Computed values

HfZrO4 (Pc, #7), Sr incorporated on the Hf sublattice next to Al incorporated on the Zr sublattice (Sr_Hf–Al_Zr), alloy with ordered site occupancy; PBE0 (remark: the host may rearrange around Al_Zr–Sr_Hf(-1)); pairing energy for (Al_Zr–Sr_Hf) (q = -1) from Al_Zr (q = -1) + Sr_Hf (q = 0) (isolated defects minus complex) 1.22 eV
SrCdCu4O6 (Pmm2, #25); LDA; N(E) within ~0.4 eV of EF 0.302 states/eV per atom
InGaAs2(112) (P-4m2) [zincblende (110)] on an AlInP2(100) (P-4m2) [zincblende (110)] substrate, lattice match 3; r2SCAN+rVV10; work of separation (WoS) 1.85 J/m²; minimum distance across the interface 2.37 angstrom; interface dipole -0.19 eV
Li2CaMgBr4Cl2 (P1, #1), uniaxially strained by +2% along [010]; r²SCAN; longest Ca bond length in the first coordination shell 2.933 angstrom; mean transverse strain ε_trans -0.567 %
FeV(BO3)2 (R-3, #148), start: r²SCAN; G0W0 from r2SCAN; spin splitting of the conduction band edge (r2SCAN+G0W0) 1.64 eV; quasiparticle spin splitting of the VB edge in r²SCAN-based G_0W_0 1.72 eV
LaRh3Sn2 (Imma); r²SCAN; average volume per atom 20.2 Å³/atom
beta-PdCl2 (R-3, #148); r2SCAN+rVV10 shifted to the HSE06 gap; n(0) 2.42; optical dielectric constant 5.84; n at 589 nm 2.73; zero-frequency electronic birefringence Δn(0) 0.038; birefringence Δn at 589 nm 0.061; photon energy at which the direct absorption coefficient reaches 1 μm⁻¹ 2.69 eV; vs expt.: PdCl2 (monoclinic, P21/c): refractive index 1.75 (at 589 nm, least principal value)
Bi3Mn2O7 (P2_1, #4); r2SCAN+U; elastic tensor component C46 4.0 GPa
Pt2NiSi (Fmmm, #69); r²SCAN; imaginary part of the interband dielectric function at 0.5 eV 61; imaginary part of the interband dielectric function at 0.75 eV 44; imaginary part of the interband dielectric function at 1 eV 36; imaginary part of the interband dielectric function at 1.25 eV 33; imaginary part of the interband dielectric function at 1.5 eV 35; imaginary part of the interband dielectric function at 2 eV 28
P63/mmc Mg(0001) on R-3c AlF3(0001); r2SCAN+rVV10 (remark: this method failed a lab check: work of separation); work of interfacial separation 0.839 J/m²
Ru2ZnO6(100) slab (P4_2/mnm, #136), 9.1 Å slab; PBEsol; surface energy per unit area 1.15 J/m²
NbPd2 (Immm, #71), at 4 GPa; r2SCAN+SOC; average volume per atom 15.3 Å³/atom